According to r2SCAN, rhombohedral MgPd₈Y₃ (R3m, #160) has a mean Bader charge (Y) of 1.70 e, a mean Bader charge (Mg) of 1.47 e and a mean Bader charge (Pd) of -0.82 e.